crystal & space group & case & functional & remark & result \\
\hline
YSc$_3$O$_6$ & Ia$\bar{3}$ & chlorine at the oxygen position & HSE06 & further charges may be stable & ZPL (h⁺ capture at q = 0) 4.86 eV; lattice reorganization energy λ (h⁺ capture, initial q = 0) 1.17 eV; mean energy of the phonons coupled to hole capture by a centre of charge 0 59 meV; lower-bound estimate of the Huang–Rhys parameter S for hole trapping in charge state 0 19.7; classical hole capture barrier (q = 0) 2.93 eV; emission peak energy for radiative hole capture in charge state 0 3.70 eV \\
Ca$_3$Zn$_3$Al & C2/m & - & r²SCAN & - & real dielectric function ε$_1$(633 nm) -10; Im(ε) at 633 nm 12 \\
zinc-blende AlAs & - & pair made of silicon at the aluminum position and a hydrogen interstitial & r²SCAN & - & pairing energy (Si$_\text{Al}^{+}$ + H$_\text{i}^{+}$ → (Si$_\text{Al}$-H$_\text{i}$)$^{2+}$, positive if bound) -0.35 eV; pairing energy (Si$_\text{Al}^{+}$ + H$_\text{i}^{-}$ → (Si$_\text{Al}$-H$_\text{i}$)$^{0}$, positive if bound) 0.68 eV \\
Pr$_2$Co$_{15}$Al$_2$ & R$\bar{3}$m & - & r²SCAN & - & nearest-neighbour spacing d(Co–Co) 2.36 angstrom; d$_{NN}$(Co–Al) 2.55 angstrom; d$_{NN}$(Pr–Co) 2.93 angstrom \\